DFT results

SevenNet-0 (machine-learned potential) gives RhCo3Ni2 (space group Amm2, #38) a bulk elastic modulus of 193 GPa. MACE-MPA-0 (machine-learned potential) predicts that Na3GaI4 (space group I4/mmm, #139) has an elastic stiffness c44 of 5.74 GPa, a Voigt-Reuss-Hill Poisson ratio ν_VRH of 0.299, a polycrystalline longitudinal elastic wave velocity v_l of 2.663 km s⁻¹, a polycrystalline shear wave velocity of 1.427 km s⁻¹ and a Debye temperature (elastic) of 144.1 K.